Simulation summary

We ran r2SCAN with HSE06 band edges on a Zn-on-Ga substitution (Zn_Ga) in MgGa₂SiN₄ (space group I4̄2m, tetragonal) (defect formation energy minimized over growth conditions) (remark: further charges may be stable) and found that its formation energy for EF in the middle of the band gap is 1.29 eV. We ran r2SCAN+rVV10 with HSE06 band edges on a N-on-S substitution (N_S) in Zn₄(P₂S₆)₃ (space group C2/m, monoclinic) (Wyckoff position 4i (0.4, 0, 0.12), at the chemical potential limit that most favours the defect) and found that its formation energy for EF in the middle of the band gap is 1.40 eV. When a H interstitial defect (Hᵢ) in BaAs₂ (space group Pc, monoclinic) (defect formation energy minimized over growth conditions) is calculated with r2SCAN+rVV10 with HSE06 band edges (remark: further charges may be stable), the formation energy for EF in the middle of the band gap is 1.15 eV. When a Cu interstitial (Cuᵢ) in chalcopyrite-type CuPN₂ (reservoirs: phases into which the host would decompose) is calculated with r2SCAN with HSE06 band edges (remark: further charges may be stable), the formation energy for EF in the middle of the band gap is 4.51 eV.